Computed values

We ran r²SCAN on rhombohedral Nb₆Pd₇ (No. 166) and found that its cell volume (hexagonal axes, 39 atoms) is 638.5 Å³.
We ran GGA-PBE on monoclinic Ba₂Ni₂Cd (No. 15) and found that its unit cell volume is 526.6 Å³ and its number of formula units Z is 4.